{"compound": "Sr3GeO5", "space_group": "P4/ncc", "system": "Eu on Sr's site, site 4c at 0.25 0.25 -0.01", "method": "r²SCAN with HSE06 band edges", "zero phonon line (hole capture at charge 0) [eV]": 2.59}
{"compound": "Ti2Ir2BiAs", "space_group": "Pm, #6", "system": "C at the As position, site 1a at 0.99 0 0.51", "method": "r²SCAN with HSE06 band edges", "remark": "further charges may be stable", "zero phonon line (electron capture at charge 0) [eV]": 0.93, "relaxation energy (electron capture at charge 0) [eV]": 0.33, "mean phonon energy (electron capture at charge 0) [meV]": 21, "lower bound on the Huang Rhys factor (electron capture at charge 0)": 15.8, "classical barrier to nonradiative capture (electron capture at charge 0) [eV]": 0.27, "emission peak if radiative (electron capture at charge 0) [eV]": 0.60}
{"compound": "La2ZnPtO6", "space_group": "P2_1/c, #14", "system": "La vacancy", "method": "r²SCAN with HSE06 band edges", "remark": "further charges may be stable", "zero phonon line (electron capture at charge -2) [eV]": 2.46, "relaxation energy (electron capture at charge -2) [eV]": 0.68, "mean phonon energy (electron capture at charge -2) [meV]": 60, "lower bound on the Huang Rhys factor (electron capture at charge -2)": 11.5, "classical barrier to nonradiative capture (electron capture at charge -2) [eV]": 1.16, "emission peak if radiative (electron capture at charge -2) [eV]": 1.78}
{"compound": "CaTiTeO6", "space_group": "P312, #149", "system": "Ca vacancy", "method": "r²SCAN with HSE06 band edges", "remark": "further charges may be stable", "zero phonon line (electron capture at charge +2) [eV]": 2.47, "classical barrier to nonradiative capture (electron capture at charge +2) [eV]": 0.02}